Calculated properties

Nb5Pb (No. 65), (010) in-plane biaxial strain of +0.5%; DFT-r2SCAN; maximum first-shell Pb–neighbour separation r_max: 3.515 Å; strain along the (010) plane normal: -0.490 %
red lead (No. 55); DFT-HSE06; maximum first-shell Pb–neighbour separation r_max: 3.204 Å